Calculated properties

When CaGa2O4 (P21/m, monoclinic) is calculated with r2SCAN, the net magnetic moment is 0.00 μB/formula unit.

When Ni2SeS (Cmm2, orthorhombic) is calculated with r2SCAN, the total spin moment is 0.00 μB per formula unit.